Calculations on Nb₃W₂Mo₂ (P1̄) with r²SCAN yield a C24 of -5.4 GPa, a C25 of -21.9 GPa, a C26 of 7.0 GPa, a C34 of -2.1 GPa, a C35 of 21.1 GPa and a C36 of -11.7 GPa. Calculations on Cs₂SnTe₂Se (C2/m) with r2SCAN+rVV10 yield a C46 of -0.2 GPa. Calculations on Fe₃Pt₄Ag (P4/mmm) with r²SCAN yield a C11 of 324 GPa, a C12 of 106 GPa, a C13 of 166 GPa, a C33 of 268 GPa, a C44 of 80.7 GPa and a C66 of 41.3 GPa. With r²SCAN, we obtain for RuRh₂Al₈ (Immm) a C11 of 264 GPa, a C12 of 89.0 GPa, a C13 of 148 GPa, a C22 of 206 GPa, a C23 of 111 GPa and a C33 of 202 GPa. With r²SCAN, we obtain for ThWO₄(TeO₃) (P2₁/c) a C44 of 55.6 GPa, a C55 of 36.6 GPa, a C66 of 53.6 GPa, a C15 of 7.4 GPa, a C25 of -4.7 GPa and a C35 of -4.7 GPa. Calculations on SrInAlS₄ (Cmcm) with r2SCAN+rVV10 (remark: elastically unstable) yield a C44 of -5.6 GPa, a C55 of 10.2 GPa and a C66 of 7.8 GPa. With r²SCAN, we obtain for SrBi₂IrO₆ (P2₁/c) a C44 of 27.8 GPa, a C55 of 50.4 GPa, a C66 of 35.2 GPa, a C15 of -13.9 GPa, a C25 of -0.7 GPa and a C35 of -15.4 GPa. With r²SCAN, we obtain for molybdenum diphosphide (Cmc2₁) a C44 of 156 GPa, a C55 of 154 GPa and a C66 of 126 GPa. With r²SCAN, we obtain for Ca₅MgCu₂ (Immm) a C44 of 14.2 GPa, a C55 of 16.7 GPa and a C66 of 5.1 GPa. Calculations on Mg₅Pd₆Au (Immm) with r²SCAN yield a C11 of 175 GPa, a C12 of 103 GPa, a C13 of 76.6 GPa, a C22 of 138 GPa, a C23 of 102 GPa and a C33 of 169 GPa. With r²SCAN, we obtain for Sc₃Au₄Si₂ (C2/m) a C11 of 173 GPa, a C12 of 109 GPa, a C13 of 88.6 GPa, a C22 of 241 GPa, a C23 of 99.1 GPa and a C33 of 152 GPa. With r²SCAN, we obtain for praseodymium oxysulfide (P3̄m1) a C11 of 185 GPa, a C12 of 84.2 GPa, a C13 of 73.1 GPa, a C33 of 175 GPa, a C44 of 67.6 GPa and a C14 of -0.7 GPa. With r2SCAN+rVV10, we obtain for C₁₀H₂₈Cl₄P₄Si (P1̄) a C11 of 14.7 GPa, a C12 of 6.9 GPa, a C13 of 10.9 GPa, a C22 of 15.5 GPa, a C23 of 10.9 GPa and a C33 of 19.8 GPa. Calculations on Bi₁₁Co₂O₂₀ (P1) with r2SCAN+U yield a C45 of -8.5 GPa, a C46 of -0.8 GPa and a C56 of 1.4 GPa. With r2SCAN+rVV10, we obtain for Ba4Si2Te5Se3 (P1) a C44 of 20.1 GPa, a C55 of 17.8 GPa, a C66 of 10.8 GPa, a C14 of -0.5 GPa, a C15 of 1.2 GPa and a C16 of -1.4 GPa. Calculations on ordered MgGeAs₁.₅P₀.₅ (C2) with r²SCAN yield a C11 of 100 GPa, a C12 of 49.3 GPa, a C13 of 32.6 GPa, a C22 of 98.3 GPa, a C23 of 46.8 GPa and a C33 of 109 GPa. Calculations on Ca₃Au₈Ga₃ (C2/m) with r²SCAN yield a C46 of -3.3 GPa. Calculations on La₃AlVS₇ (P6₃) with r²SCAN yield a C11 of 108 GPa, a C12 of 33.5 GPa, a C13 of 48.5 GPa, a C33 of 65.8 GPa and a C44 of 38.5 GPa. Calculations on Sr2RhIrIn4 (Amm2) with r²SCAN yield a C11 of 101 GPa, a C12 of 75.6 GPa, a C13 of 33.1 GPa, a C22 of 97.8 GPa, a C23 of 37.1 GPa and a C33 of 67.6 GPa. With r²SCAN, we obtain for CuPO4 (Pnma) (remark: elastically unstable) a C44 of -18.5 GPa, a C55 of 29.2 GPa and a C66 of -5.5 GPa. With r2SCAN+U, we obtain for Mg2InMoO6 (P1) a C11 of 289 GPa, a C12 of 126 GPa, a C13 of 99.1 GPa, a C22 of 268 GPa, a C23 of 103 GPa and a C33 of 256 GPa. With r2SCAN+rVV10, we obtain for K3Pb2Cl8 (P-1) a C24 of 0.8 GPa, a C25 of -0.2 GPa, a C26 of 0.7 GPa, a C34 of 0.2 GPa, a C35 of -0.2 GPa and a C36 of 0.6 GPa. With r²SCAN, we obtain for V₂O₃(SO₄)₂ (P2₁/c) a C11 of 81.4 GPa, a C12 of 35.0 GPa, a C13 of 32.6 GPa, a C22 of 60.9 GPa, a C23 of 38.8 GPa and a C33 of 65.1 GPa. Calculations on KI₂ (C2/m) with r2SCAN+rVV10 yield a C46 of 0.6 GPa.